r2SCAN predicts that MnPtZn4 [P21/m] has a sizes of spin moments (with spin-orbit coupling, Mn) of 3.86 μB.
r2SCAN predicts that CaEuU2O8 [R-3m, No. 166] has a sizes of spin moments (with spin-orbit coupling, Eu) of 6.23 μB, a sizes of spin moments (with spin-orbit coupling, U) of 0.26 μB and a net spin moment (with spin-orbit coupling) of 6.91 μB per formula unit.
r2SCAN predicts that KTlCu2F6 [Fm-3m, No. 225] has a sizes of spin moments (with spin-orbit coupling, Cu) of 0.77 μB and a net spin moment (with spin-orbit coupling) of 1.99 μB per formula unit.
r2SCAN gives Ni2PtCu3 [R-3m, No. 166] a sizes of spin moments (with spin-orbit coupling, Ni) of 0.70 μB and a net spin moment (with spin-orbit coupling) of 1.33 μB per formula unit.
r²SCAN+rVV10 gives TlCuSbBr6 [C2, No. 5] a sizes of spin moments (with spin-orbit coupling, Cu) of 0.48 μB.
r2SCAN predicts that SrTa2F11 [Ibam, No. 72] has a sizes of spin moments (with spin-orbit coupling, Ta) of 0.19 μB and a net spin moment (with spin-orbit coupling) of 0.96 μB per formula unit.
r²SCAN+rVV10 gives NpIBr6 [C2/m, No. 12] a sizes of spin moments (with spin-orbit coupling, Np) of 2.18 μB.
r²SCAN+U+rVV10 predicts that TlBiMnCl6 [P-31c, No. 163] has a sizes of spin moments (with spin-orbit coupling, Mn) of 4.50 μB.